First-principles data

MgSe3Te2Zn4 (R3m, No. 160) was studied in DFT-LDA, where its volume of the conventional unit cell (hexagonal axes, 30 atoms) equals 746.4 Å³ and its volume per atom equals 24.88 Å³.